According to r2SCAN+rVV10, NaYCu2O4 (P4/mmm) has a unit cell volume (8 atoms) of 90.56 Å³.

At the HSE06 level, triclinic V2O5 (P-1) (remark: doubtful: it relaxed to a cell whose proportions differ from the given one's by over 8%) shows a unit cell volume (Z = 2) of 197.7 Å³.

According to PBEsol, tetragonal HfSnSe4 (I41/a) has a unit cell volume of 573.5 Å³ and a number of formula units Z of 4.

According to PBEsol, Ti2Pd3 (Cmcm) has a unit cell volume (Z = 4) of 301.0 Å³.

At the PBEsol level, tetragonal Ti6CuRhPt4 (I4/mmm) shows a unit cell volume of 351.7 Å³ and a number of atoms in the cell of 24.

According to r2SCAN+U, tetragonal LiHgVO4 (P-421m) has a unit cell volume (Z = 2) of 193.2 Å³.

At the vdW-DF3-opt2 level, hexagonal Y2IrBr2 (P63/mmc) shows a unit cell volume of 270.3 Å³ and a number of formula units Z of 2.

According to r2SCAN+U+rVV10, monoclinic Ag3MnBr6Cl2 (C2/m) has a unit cell volume of 614.2 Å³ and a number of formula units Z of 2.

According to r²SCAN, monoclinic SrZnSb3 (C2/m) has a unit cell volume of 599.0 Å³, a number of atoms in the cell of 20 and a volume per atom of 29.95 Å³.

At the HSE06 level, tetragonal HgZnSn2Bi4 (I-4) shows a unit cell volume of 584.6 Å³ and a number of atoms in the cell of 16.

According to PBEsol, geikielite (MgTiO3) (R-3) has a unit cell volume (hexagonal axes) of 306.0 Å³ and a number of formula units Z of 6.

According to LDA, trigonal GaBNSb (P3m1) has a unit cell volume (4 atoms) of 63.15 Å³.

At the rev-vdW-DF2 level, orthorhombic FeSe (Pnma) shows a unit cell volume (8 atoms) of 111.7 Å³.

At the LDA level, trigonal HgGeTe (P3m1) shows a unit cell volume of 73.87 Å³, a number of atoms in the cell of 3 and a volume per atom of 24.62 Å³.

According to r2SCAN+rVV10, orthorhombic ZrPO3N (Ima2) has a unit cell volume (24 atoms) of 259.2 Å³.

According to r²SCAN, monoclinic Sr4V4O11 (Pm) has a unit cell volume of 233.9 Å³ and a number of atoms in the cell of 19.

At the MACE-MPA-0 (machine-learned potential) level, tetragonal InPb2 (I4/mmm) shows a unit cell volume (Z = 2) of 181.5 Å³.

At the r2SCANh level, tetragonal BeTaNF4 (P4/nmm) shows a unit cell volume of 172.8 Å³ and a number of atoms in the cell of 14.

According to PET-OMat-S (machine-learned potential), rhombohedral FePt2Au (R-3m) has a unit cell volume (hexagonal axes) of 185.3 Å³ and a number of formula units Z of 3.

According to PBEsol, triclinic ordered BaAs1.25P1.75 (P1) has a unit cell volume of 411.0 Å³ and a number of atoms in the cell of 16.

According to PET-MAD-S 1.6+D3(BJ) (machine-learned potential), β-GaSe has a unit cell volume of 195.3 Å³, a number of atoms in the cell of 8 and a volume per atom of 24.41 Å³.

At the HSE06 level, tetragonal YRuSi (P4/nmm) shows a unit cell volume of 114.5 Å³, a number of formula units Z of 2 and a volume per atom of 19.08 Å³.

At the r²SCAN level, tetragonal ZrReSi (P4/nmm) shows a unit cell volume (6 atoms) of 101.3 Å³.

At the PBE+D3(BJ) level, GeSi2O6 (C222) shows a unit cell volume of 264.4 Å³ and a number of atoms in the cell of 18.